stannite-type copper cobalt tin selenide
functional: r²SCAN
single-axis rms displacement u<sub>rms</sub> (Cu, 298 K): 0.128 Å
single-axis rms displacement u<sub>rms</sub> (Co, 298 K): 0.103 Å
single-axis rms displacement u<sub>rms</sub> (Sn, 298 K): 0.099 Å
single-axis rms displacement u<sub>rms</sub> (Se, 298 K): 0.100 Å